| crystal | symmetry | theory | remark | result |
|---|---|---|---|---|
| Sc$_3$SiTe$_2$ | I4/mmm | r2SCAN | - | net magnetic moment per formula unit 0.00 μB |
| Fe$_2$Si$_3$ (iron silicide) | Pbcn | r2SCAN | - | net moment 0.00 μB/formula unit |
| Sr$_2$NiCoO$_6$ (strontium nickel cobalt oxide) | C2/m | r2SCAN | - | total magnetic moment 0.00 μB/formula unit |
| Cs$_2$Sr$_2$Ta$_3$O$_{10}$ (cesium strontium tantalum oxide) | I4/mmm | r²SCAN+rVV10 | - | total spin moment 0.00 μB/formula unit |
| intermetallic Mn$_2$CoPd$_3$ | Cmmm | SOGGA | another spin order may be lower | magnetic moment 10.16 μB/formula unit |
| LiNd | Pm-3m | r2SCAN | 4f moments left out | magnetic moment 0.53 μB per formula unit |
| La$_2$NiVO$_6$ (lanthanum nickel vanadium oxide) | R$\bar{3}$ | PBEsol | - | net magnetic moment per formula unit 1.0 μB |
| Sr2AlSbO6 | Fm-3m | r²SCAN+rVV10 | - | total magnetic moment 0.00 μB per formula unit |
| CsBS$_2$ | C2/c | r²SCAN+rVV10 | - | total spin moment per formula unit 0.00 μB |
| Rb$_2$HfF$_6$ (rubidium hafnium fluoride) | P$\bar{3}$m1 | HSE06 | - | total spin moment 0.00 μB/formula unit |
| BaCa3Rh | P63/mmc | r2SCAN | - | total spin moment 0.68 μB/formula unit |
| SnNb3O6 | P63/mcm | r2SCAN | - | net moment per formula unit 0.00 μB |
| CeRhAs (cerium rhodium arsenide) | F$\bar{4}$3m | r2SCAN | - | net moment 0.00 μB per formula unit |
| GeSeS | Pmm2 | r²SCAN+rVV10 | - | total magnetic moment 0.00 μB per formula unit |
| (SF$_3$)(BF$_4$) | I23 | r²SCAN+rVV10 | - | net moment per formula unit 0.00 μB |
| intermetallic GdNi | Cmcm | PBE | in its own antiferromagnetic order | total spin moment 0.00 μB/formula unit |